Calculated properties

1. barium lutetium sulfide BaLu2S4 [Pnma, #62]: r2SCAN meta-GGA cv at 298 K 0.265 kJ/(kg K)
2. Mo2Se3Te [R3m]: DFT-LDA average electron effective mass 0.78 m0
3. Y2CuGa3 intermetallic [P3m1, #156]: r2SCAN meta-GGA mean imaginary dielectric constant ε₂ due to interband transitions at wavelengths of 800 to 2500 nm 27
4. CaF2(110)/MgSe2(110): r2SCAN+rVV10 with HSE06 band edges barrier height for holes going from CaF2 to MgSe2 -5.31 eV, barrier height for electrons going from MgSe2 to CaF2 1.52 eV
5. Ca4PtAu intermetallic [P4/mmm, #123]: r2SCAN meta-GGA shortest Ca–Pt bond length 3.03 Å, shortest Ca–Au bond length 3.09 Å
6. holmium magnesium selenide Ho2MgSe4 [Fd-3m, #227]: r2SCAN+rVV10 cv at 298 K 0.249 kJ/(kg K)
7. Ta2O5 [Pnma]: r2SCAN meta-GGA elastic shear modulus 44 GPa, modulus of elasticity 117 GPa; vs experiment: Ta2O5 (phase not stated): shear modulus 58 GPa (effective C44 of textured sputtered film, surface acoustic waves), Young's modulus 144 GPa (film, dual ion beam sputtered, after annealing)
8. Fm-3m ThN(100) on Pnma CsPbBr3(010): r2SCAN+rVV10 with HSE06 band edges (remark: this method failed a lab check: a barrier's change between two metals on one substrate) ΦBp 0.86 eV